We ran PBEsol on ZrTi3Ta6Si8 in P1 and found that its conventional cell volume is 280.9 Å³, its number of formula units Z is 1 and its volume per atom is 15.61 Å³.
We ran r2SCAN on Ba2Mn4PbGe3 in Amm2 (remark: doubtful: it relaxed to a cell whose proportions differ from the given one's by over 8%) and found that its unit cell volume is 492.1 Å³ and its number of atoms in the cell is 20.